formula; symmetry; method; result
La4CoAl; F-43m; DFT-r2SCAN; "modulus of the aluminum nuclear quadrupole coupling e²Qq/h 0.850 MHz; highest NQR transition frequency for Al 0.255 MHz"
Ba2PdCu3Sn4; P-4m2; DFT-r2SCAN; "modulus of the palladium nuclear quadrupole coupling e²Qq/h 59.1 MHz; highest NQR transition frequency for Pd 17.7 MHz"
CoNiZn2; Cmmm; DFT-r2SCAN; "modulus of the nickel nuclear quadrupole coupling e²Qq/h 12.5 MHz; highest NQR transition frequency for Ni 6.24 MHz; zz component of the Zn electric-field-gradient tensor in its principal axis system -3.20 ×10²¹ V/m²; η_Q(Zn) 0.23; modulus of the zinc nuclear quadrupole coupling e²Qq/h 9.44 MHz; highest NQR transition frequency for Zn 2.80 MHz"
SrAuIn; Pnma; DFT-r2SCAN; "modulus of the indium nuclear quadrupole coupling e²Qq/h 106 MHz; highest NQR transition frequency for In 16.1 MHz"